## Ba3P2O8 (R-3m), +4.5% shear strain between [1-100] and [11-20]
r2SCAN results
ε(0): 13.5

## Ba3CdRu2O9 (P63/mmc), (0001) surface, on: cation
r2SCAN results
H₂O adsorption energy (ΔE_ads) at a cationic metal or metalloid center: -0.77 eV
NH₃ adsorption energy (ΔE_ads) at a cationic metal or metalloid center: -0.66 eV
relative energy of adsorption ΔE_ad(H₂O) − ΔE_ad(NH₃) at a surface metal or metalloid ion: -0.12 eV

## Hg₂OTe (I4̄2d, tetragonal)
HSE06 results
ΔE_f: -0.13 eV atom⁻¹

## CsOH·3H₂O (P2₁/c, monoclinic), Li interstitial defect
r2SCAN+rVV10 with HSE06 band edges results
remark: further charges may be stable
unpaired electron number in the q = +1 state: 0.00
unpaired electron number in the q = 0 state: 1